With r2SCAN with spin–orbit coupling, we obtain for p-type conduction in monoclinic rubidium tantalate (remark: The holes are so heavy that they may hop rather than move in bands, which the calculation assumes) a maximum power factor per unit relaxation time (PF/τ) at 300 K of 4.9 ×10¹⁰ W/(m K² s), a maximum power factor per unit relaxation time (PF/τ) at 600 K of 5.1 ×10¹⁰ W/(m K² s) and a maximum power factor per unit relaxation time (PF/τ) at 900 K of 6.3 ×10¹⁰ W/(m K² s). With HSE06 with spin–orbit coupling, we obtain for holes in Nb3S5 (space group P1) a maximum power factor per unit relaxation time (PF/τ) at 300 K of 1.6 ×10¹⁰ W/(m K² s), a maximum power factor per unit relaxation time (PF/τ) at 600 K of 4.8 ×10¹⁰ W/(m K² s) and a maximum power factor per unit relaxation time (PF/τ) at 900 K of 8.8 ×10¹⁰ W/(m K² s). With r2SCAN with spin–orbit coupling, we obtain for conduction-band electrons in BiScSe$_{3}$ (space group R3m) (remark: The undoped crystal's own electrons and holes change the coefficient by 10 μV/K or more up to 10¹⁸ per cm³ at 600 K and up to 10¹⁹ at 900 K, and the second set's often at heavier doping and lower temperature too. Those values hang on the gap, and on giving electrons and holes the same relaxation time. r2SCAN usually makes a gap too narrow. HSE06 gives these bands a gap of 0.65 eV) a maximum PF/τ at 300 K with a Seebeck coefficient of at least 100 μV/K in magnitude of 2.3 ×10¹⁰ W/(m K² s). Calculations on p-type conduction in SrYAl$_{3}$O$_{7}$ (space group Cmm2) with HSE06 with spin–orbit coupling (remark: The holes are so heavy that they may hop rather than move in bands, which the calculation assumes) yield a maximum power factor per unit relaxation time (PF/τ) at 300 K of 6.9 ×10¹⁰ W/(m K² s), a maximum power factor per unit relaxation time (PF/τ) at 600 K of 12 ×10¹⁰ W/(m K² s) and a maximum power factor per unit relaxation time (PF/τ) at 900 K of 15 ×10¹⁰ W/(m K² s). With r2SCAN with spin–orbit coupling, we obtain for p-type conduction in thallium aluminum molybdate (space group P$\bar{3}$m1) a maximum power factor per unit relaxation time (PF/τ) at 300 K of 15 ×10¹⁰ W/(m K² s), a maximum power factor per unit relaxation time (PF/τ) at 600 K of 24 ×10¹⁰ W/(m K² s) and a maximum power factor per unit relaxation time (PF/τ) at 900 K of 27 ×10¹⁰ W/(m K² s). Calculations on holes in Ba3P3N7 (space group P2/c) with HSE06 with spin–orbit coupling yield a maximum power factor per unit relaxation time (PF/τ) at 300 K of 14 ×10¹⁰ W/(m K² s), a maximum power factor per unit relaxation time (PF/τ) at 600 K of 24 ×10¹⁰ W/(m K² s) and a maximum power factor per unit relaxation time (PF/τ) at 900 K of 28 ×10¹⁰ W/(m K² s). Calculations on electrons in Ca2AlF7 (space group Pnma) with r2SCAN with spin–orbit coupling yield a maximum power factor per unit relaxation time (PF/τ) at 300 K of 3.3 ×10¹⁰ W/(m K² s), a maximum power factor per unit relaxation time (PF/τ) at 600 K of 9.0 ×10¹⁰ W/(m K² s) and a maximum power factor per unit relaxation time (PF/τ) at 900 K of 16 ×10¹⁰ W/(m K² s). Calculations on p-type conduction in BaMg$_{2}$FeH$_{8}$ (space group P$\bar{3}$m1) with HSE06 with spin–orbit coupling (remark: The holes are so heavy that they may hop rather than move in bands, which the calculation assumes) yield a maximum power factor per unit relaxation time (PF/τ) at 300 K of 12 ×10¹⁰ W/(m K² s), a maximum power factor per unit relaxation time (PF/τ) at 600 K of 14 ×10¹⁰ W/(m K² s) and a maximum power factor per unit relaxation time (PF/τ) at 900 K of 15 ×10¹⁰ W/(m K² s). Calculations on p-type conduction in SrZnPF (space group P4/nmm) with r2SCAN with spin–orbit coupling (remark: The undoped crystal's own electrons and holes change the coefficient by 10 μV/K or more up to 10¹⁸ per cm³ at 900 K, and the second set's often at heavier doping and lower temperature too. Those values hang on the gap, and on giving electrons and holes the same relaxation time. r2SCAN usually makes a gap too narrow. HSE06 gives these bands a gap of 1.69 eV) yield a maximum power factor per unit relaxation time (PF/τ) at 300 K of 28 ×10¹⁰ W/(m K² s), a maximum power factor per unit relaxation time (PF/τ) at 600 K of 53 ×10¹⁰ W/(m K² s) and a maximum power factor per unit relaxation time (PF/τ) at 900 K of 73 ×10¹⁰ W/(m K² s). With r2SCAN with spin–orbit coupling, we obtain for conduction-band electrons in palladium(II) sulfite (space group P2$_{1}$/m) (remark: The undoped crystal's own electrons and holes change the coefficient by 10 μV/K or more up to 10¹⁸ per cm³ at 900 K, and the second set's often at heavier doping and lower temperature too. Those values hang on the gap, and on giving electrons and holes the same relaxation time. r2SCAN usually makes a gap too narrow. HSE06 gives these bands a gap of 2.38 eV) a maximum power factor per unit relaxation time (PF/τ) at 300 K of 13 ×10¹⁰ W/(m K² s), a maximum power factor per unit relaxation time (PF/τ) at 600 K of 26 ×10¹⁰ W/(m K² s) and a maximum power factor per unit relaxation time (PF/τ) at 900 K of 44 ×10¹⁰ W/(m K² s). With HSE06 with spin–orbit coupling, we obtain for p-type conduction in monoclinic potassium chlorostannate a maximum power factor per unit relaxation time (PF/τ) at 300 K of 14 ×10¹⁰ W/(m K² s), a maximum power factor per unit relaxation time (PF/τ) at 600 K of 18 ×10¹⁰ W/(m K² s) and a maximum power factor per unit relaxation time (PF/τ) at 900 K of 19 ×10¹⁰ W/(m K² s). Calculations on conduction-band electrons in mercury(II) sulfide (space group P6$_{3}$/m) with r2SCAN with spin–orbit coupling (remark: The undoped crystal's own electrons and holes change the coefficient by 10 μV/K or more up to 10¹⁸ per cm³ at 300 K, up to 10¹⁹ at 600 K and up to 10¹⁹ at 900 K, and the second set's often at heavier doping and lower temperature too. Those values hang on the gap, and on giving electrons and holes the same relaxation time. r2SCAN usually makes a gap too narrow. HSE06 gives these bands a gap of 0.67 eV) yield a maximum power factor per unit relaxation time (PF/τ) at 300 K of 1.1 ×10¹⁰ W/(m K² s), a maximum power factor per unit relaxation time (PF/τ) at 600 K of 2.9 ×10¹⁰ W/(m K² s) and a maximum power factor per unit relaxation time (PF/τ) at 900 K of 5.5 ×10¹⁰ W/(m K² s).